{"formula": "Mg3B6C", "sg": "P6/m", "xc": "DFT-r2SCAN", "volume of the unit cell (Z = 2) [Å³]": 190.8}
{"formula": "ZnNaKO2", "sg": "C2/c", "xc": "DFT-PBEsol", "unit cell volume [Å³]": 298.8, "number of atoms in the cell": 20}
{"formula": "SrAlLaIn", "sg": "P4mm", "xc": "LAK", "volume of the conventional unit cell [Å³]": 127.0, "number of formula units Z": 1, "volume per atom [Å³]": 31.75}
{"formula": "TiGeO4", "sg": "P-42_1m", "xc": "r2SCAN+rVV10", "volume of the conventional unit cell [Å³]": 117.7, "number of formula units Z": 2}
{"formula": "BaSrOSe", "sg": "P4/mmm", "xc": "SevenNet-l3i5 (machine-learned potential)", "conventional cell volume (4 atoms) [Å³]": 111.0}
{"formula": "Ti3MgN4", "sg": "Cmmm", "xc": "DFT-r2SCAN", "conventional cell volume [Å³]": 152.5, "number of atoms in the cell": 16, "volume per atom [Å³]": 9.530}
{"formula": "TiW3Ta2C6", "sg": "P4mm", "xc": "DFT-r2SCAN", "unit-cell volume [Å³]": 127.4, "number of formula units Z": 1}
{"formula": "Y2PtO5", "sg": "Pbam", "xc": "r2SCAN+rVV10", "unit cell volume [Å³]": 181.0, "number of formula units Z": 2}
{"formula": "AgCuPt2Mn4", "sg": "C222", "xc": "DFT-PBEsol", "cell volume V [Å³]": 218.0, "number of atoms in the cell": 16}
{"formula": "CuAgTeO", "sg": "P4/nmm", "xc": "DFT-PBEsol", "cell volume V [Å³]": 147.7, "number of formula units Z": 2}
{"formula": "Ni3NbTe4", "sg": "P-43m", "xc": "DFT-r2SCAN", "conventional cell volume [Å³]": 190.6, "number of formula units Z": 1, "volume per atom [Å³]": 23.82}
{"formula": "In4Al5GaAs8Bi2", "sg": "C2", "xc": "PET-OMat-S (machine-learned potential)", "cell volume V [Å³]": 1109, "number of formula units Z": 2, "volume per atom [Å³]": 27.73}
{"formula": "PdMnO4", "sg": "I4_1md", "xc": "DFT-r2SCAN", "conventional cell volume [Å³]": 236.9, "number of formula units Z": 4}
{"formula": "NiCoSc6", "sg": "Fmmm", "xc": "PET-OMat-S (machine-learned potential)", "volume of the unit cell [Å³]": 650.4, "number of formula units Z": 4}
{"formula": "Ni2Cu5Co", "sg": "I4/mmm", "xc": "SevenNet-l3i5 (machine-learned potential)", "volume of the unit cell (Z = 2) [Å³]": 181.9}
{"formula": "AgPt", "sg": "P-3m1", "xc": "DFT-PBEsol", "unit-cell volume (Z = 2) [Å³]": 62.67}